DFT results

compound  space group  method  result
Pb2SeTe  Pmm2  r²SCAN+rVV10+SOC  unit cell volume 127.6 Å³; number of atoms in the cell 4
Ag2TaNb5O16  P1  SevenNet-0 (machine-learned potential)  volume of the conventional unit cell 313.7 Å³; number of formula units Z 1
YThN2  P4/mmm  r²SCAN  unit cell volume 64.44 Å³; number of formula units Z 1; volume per atom 16.11 Å³
SrPbS2  R-3m  vdW-DF2  unit cell volume (hexagonal axes) 351.7 Å³; number of atoms in the cell 12